First-principles data

Crystal	Symmetry	Functional	Remark	Result
orthorhombic Sc5Ir6Al	Immm, no. 71	DFT (PBEsol)	-	conventional cell volume 377.1 Å³; number of formula units Z 2; volume per atom 15.71 Å³
rhombohedral LuPb2TaO6	R3, no. 146	DFT (PBEsol)	-	cell volume V (hexagonal axes) 454.6 Å³; number of formula units Z 3
Co3NiSi8	Pm-3m	WC	-	volume of the unit cell (Z = 1) 152.6 Å³
orthorhombic Ti3NbSi4	Pmmm, no. 47	DFT (PBE)	-	volume of the conventional unit cell (8 atoms) 120.8 Å³
scheelite-type PbWO4	I4_1/a, no. 88	PET-OMat-S (machine-learned potential)	-	cell volume V (24 atoms) 378.1 Å³; volume per atom 15.76 Å³
orthorhombic PtSeO4	Cmcm, no. 63	optPBE-vdW	-	unit cell volume (24 atoms) 297.8 Å³
tetragonal HfWN	P4/nmm, no. 129	r2SCAN meta-GGA	-	unit-cell volume 79.32 Å³; number of atoms in the cell 6
La2Pd3Pt9Sb2	I4/mmm	PET-MAD-S 1.6 (machine-learned potential)	-	unit cell volume (32 atoms) 564.6 Å³
orthorhombic Cs2TlSb	Imm2, no. 44	DFT (PBEsol)	-	volume of the unit cell 345.6 Å³; number of atoms in the cell 8; volume per atom 43.20 Å³
ZrSnSe4	P2/m	optB88-vdW	-	unit-cell volume (6 atoms) 162.5 Å³
orthorhombic LaPdGa2Si	Imm2, no. 44	r2SCAN+SOC	-	conventional cell volume 189.8 Å³; number of atoms in the cell 10
fcc Cu	-	AM05	-	unit cell volume 45.41 Å³; number of atoms in the cell 4
tetragonal Ni2CuAl3	P4mm, no. 99	PW91	-	unit cell volume 76.68 Å³; number of atoms in the cell 6; volume per atom 12.78 Å³
rhombohedral In4GaN2As3	R3m, no. 160	DFT (PBE)	-	unit-cell volume (hexagonal axes) 701.5 Å³; number of atoms in the cell 30
monoclinic Cu4NiGa3Te8	P2, no. 3	r2SCAN meta-GGA	-	conventional cell volume 423.7 Å³; number of atoms in the cell 16
monoclinic Ba2SiTe4	P2_1/m, no. 11	r2SCAN+rVV10	-	volume of the conventional unit cell 519.1 Å³; number of atoms in the cell 14
diamond-cubic Ge	-	GFN1-xTB (tight binding)	-	unit cell volume (8 atoms) 195.0 Å³
GaAl2As3	P3m1	PET-MAD-S 1.6 (machine-learned potential)	-	volume of the unit cell (6 atoms) 137.3 Å³
rhombohedral ZrSe2	R-3m, no. 166	rVV10	-	unit-cell volume (hexagonal axes, 9 atoms) 240.7 Å³
chalcopyrite CuGaS2	I-42d, no. 122	CHGNet 0.3.0 (machine-learned potential)	-	unit cell volume (16 atoms) 305.5 Å³
monoclinic W5Mo4	C2/m, no. 12	PET-OMAD-S (machine-learned potential)	-	unit-cell volume (Z = 2) 279.7 Å³
tetragonal Pd4Cd5	I4/mmm, no. 139	MACE-MPA-0 (machine-learned potential)	-	cell volume V (18 atoms) 326.7 Å³; volume per atom 18.15 Å³
tetragonal ordered BeSe0.5S0.5	P-4m2, no. 115	DFT (PBEsol)	-	volume of the conventional unit cell (4 atoms) 61.85 Å³
rhombohedral NaRuBiSbO6	R3, no. 146	r2SCAN meta-GGA	-	cell volume (hexagonal axes, Z = 3) 394.3 Å³; volume per atom 13.14 Å³
monoclinic KNa10Al11O22	Cm, no. 8	r2SCAN meta-GGA	-	cell volume 1097 Å³; number of atoms in the cell 88; volume per atom 12.47 Å³
monoclinic Sc2O3	C2/m, no. 12	HSE06 hybrid DFT	-	unit-cell volume (20 atoms) 240.0 Å³; volume per atom 12.00 Å³
Ag2AuSb	Cmcm	r2SCAN meta-GGA	-	volume of the unit cell (16 atoms) 331.2 Å³
RaP2O6	P-31m	SCAN+rVV10	-	volume of the unit cell 108.4 Å³; number of formula units Z 1
trigonal TiWNi2Zn2	P-3m1, no. 164	DFT (PBEsol)	-	conventional cell volume (Z = 1) 76.82 Å³
rhombohedral SnSe2	R3m, no. 160	rVV10	doubtful: it relaxed to a cell whose proportions differ from the given one's by over 8%	unit cell volume (hexagonal axes) 235.7 Å³; number of formula units Z 3; volume per atom 26.19 Å³
monoclinic Hf3BSe3	P2_1/m, no. 11	r2SCAN meta-GGA	-	conventional cell volume 281.7 Å³; number of formula units Z 2; volume per atom 20.12 Å³
rhombohedral AgSbF6	R-3, no. 148	DFT (PBEsol)	doubtful	unit cell volume (hexagonal axes, 24 atoms) 424.1 Å³